With DFT (PBEsol), we obtain for In$_{3}$RuFe$_{2}$ (space group P4/mmm) (remark: without LO-TO splitting) a highest phonon wavenumber at q = 0 (without LO–TO splitting) of 222 1/cm.

With DFT (r2SCAN), we obtain for La$_{4}$O (space group Pm$\bar{3}$m) (-0.8% biaxial strain parallel to (110)) (remark: without LO-TO splitting) a highest phonon wavenumber at q = 0 (without LO–TO splitting) of 263 1/cm.

Calculations on WPd3 (space group Pmmn) with SevenNet-0 (machine-learned potential) (remark: without LO-TO splitting) yield a highest phonon wavenumber at q = 0 (without LO–TO splitting) of 189 1/cm.

With PET-MAD-S 1.6+D3(BJ) (machine-learned potential), we obtain for AuInS2 (space group R-3m) (remark: without LO-TO splitting) a highest phonon wavenumber at q = 0 (without LO–TO splitting) of 414 1/cm.

With Stillinger-Weber (force field), we obtain for Zn$_{3}$Cd$_{2}$S$_{4}$Se (space group R3m) (remark: without LO-TO splitting) a highest phonon wavenumber at q = 0 (without LO–TO splitting) of 451 1/cm.

Calculations on Sn$_{2}$TiS$_{3}$Se$_{3}$ (space group R3) with rVV10 (remark: without LO-TO splitting) yield a highest phonon wavenumber at q = 0 (without LO–TO splitting) of 320 1/cm.

With hybrid DFT (HSE06), we obtain for PbSrF$_{6}$ (space group R$\bar{3}$m) (using the SrGeF$_{6}$ cell parameters) (remark: without LO-TO splitting) a highest phonon wavenumber at q = 0 (without LO–TO splitting) of 661 1/cm.

Calculations on F (space group I4/m) (pressurized to 1 GPa) with r2SCAN+D3(BJ) (remark: without LO-TO splitting) yield a highest phonon wavenumber at q = 0 (without LO–TO splitting) of 1029 1/cm.

Calculations on MnCuLa$_{2}$O$_{6}$ (space group C2/m) with r2SCAN+U (remark: without LO-TO splitting) yield a highest phonon wavenumber at q = 0 (without LO–TO splitting) of 646 1/cm.

Calculations on GaInLi$_{2}$Se$_{2}$Te$_{2}$ (space group C2) with DFT (PBEsol) (remark: without LO-TO splitting) yield a highest phonon wavenumber at q = 0 (without LO–TO splitting) of 351 1/cm.

Calculations on SnRhZrLi (space group F$\bar{4}$3m) with DFT (PBEsol) (remark: without LO-TO splitting) yield a highest phonon wavenumber at q = 0 (without LO–TO splitting) of 393 1/cm.

Calculations on Ni2FeAsO6 (space group R3) with r2SCAN+U (remark: without LO-TO splitting) yield a highest phonon wavenumber at q = 0 (without LO–TO splitting) of 714 1/cm.

With optB88-vdW, we obtain for Ti$_{2}$CuRu (space group Fm$\bar{3}$m) (remark: without LO-TO splitting) a highest phonon wavenumber at q = 0 (without LO–TO splitting) of 253 1/cm.

Calculations on Bi$_{6}$O$_{8}$Se (space group R$\bar{3}$) with MACE-MPA-0 (machine-learned potential) (remark: without LO-TO splitting) yield a highest phonon wavenumber at q = 0 (without LO–TO splitting) of 503 1/cm.

With PET-OMAD-S (machine-learned potential), we obtain for PdSn2 (space group Fm-3m) (-3% uniaxial strain along [001]) (remark: without LO-TO splitting) a highest phonon wavenumber at q = 0 (without LO–TO splitting) of 146 1/cm.

With DFT (r2SCAN), we obtain for ZnRu$_{2}$Y$_{2}$ (space group Immm) (remark: without LO-TO splitting) a highest phonon wavenumber at q = 0 (without LO–TO splitting) of 210 1/cm.